Calculated properties

According to PBEsol, rhombohedral sodium indium oxide (NaInO₂) (R3̄m, rhombohedral) has a unit cell volume (hexagonal axes, 12 atoms) of 149.5 Å³.
According to r²SCAN, hexagonal magnesium beryllium oxide (MgBe₃O₄) (P6₃mc, hexagonal) has a unit-cell volume (16 atoms) of 127.8 Å³ and a volume per atom of 7.990 Å³.
At the PET-OMat-S (machine-learned potential) level, monoclinic ordered Al₁.₅Ga₀.₅S₂Se (Cm, monoclinic) shows a unit cell volume of 506.1 Å³ and a number of atoms in the cell of 20.
At the r²SCAN level, ordered Hf₀.₅Zr₀.₅O₂ (P4/nbm, tetragonal) shows a cell volume V of 131.7 Å³ and a number of atoms in the cell of 12.
According to r²SCAN, trigonal copper nickel fluoride (Cu₂NiF₉) (P321, trigonal) has a unit-cell volume of 138.1 Å³, a number of atoms in the cell of 12 and a volume per atom of 11.51 Å³.
At the rVV10 level, B2 NpTe shows a unit cell volume of 56.62 Å³ and a number of formula units Z of 1.
At the PET-OMAD-S (machine-learned potential) level, CaLa2CSn (Cmmm) shows a unit-cell volume of 264.4 Å³ and a number of atoms in the cell of 10.
According to r²SCAN, orthorhombic Ba₂Sb₂O₇ (Cmcm, orthorhombic) has a volume of the unit cell of 663.1 Å³ and a number of atoms in the cell of 44.